Computed values

Within r²SCAN, Y4GaSeS2 (P2/m) is found to have a permittivity at 633 nm (ε1) of -0.04 and a permittivity at 633 nm (ε2) of 9.4.